Calculated properties

ZrTiSi2 (Pmn21) by r²SCAN+DMFT at 600 K with a fixed double counting → magnetic-ion character at the poorer band edge in DMFT, set to 0 if gapless or if a wide band determines the gap 0.00 %, electronic heat capacity coefficient by DMFT 2.528 mJ/(mol K²)
Cu2GaPd4 (P1, triclinic) by r²SCAN → energy above hull (E_hull) 73 meV per atom, cohesive energy per atom 4.16 eV atom⁻¹, DOS at EF 0.37 per eV per atom, bare electronic specific heat coefficient γ 6.16 mJ/(mol K²), density 10.64 g/cm3
CuTi2W (P4/mmm, tetragonal) by PBEsol+DMFT → electronic specific heat coefficient 10.128 mJ/(mol K²)
GaLaRh2 (R-3m, rhombohedral) by r²SCAN → energy above hull (E_hull) 101 meV per atom, cohesive energy per atom 5.18 eV atom⁻¹, DOS at EF 0.43 per eV per atom, bare electronic specific heat coefficient γ 4.08 mJ/(mol K²), density 8.77 g/cm3